Calculated properties

Formula, Symmetry, Functional, Remark, Result
Ga0.3125Al0.6875N/Ga0.875Al0.125N heterostructure grown on AlN(0001), -, HSE06 + SOC, this method failed a lab check: barrier for holes, hole barrier from the first layer into the second -0.494 eV
Ti2MoCN2, I4/mmm, PBEsol, -, density 6.659 g/cm³; mean distance to the nearest neighbour 2.111 Å; lattice constant a 3.004 Å; lattice constant c 12.80 Å; mean distance from the Mo site to its 6 nearest neighbours 2.142 Å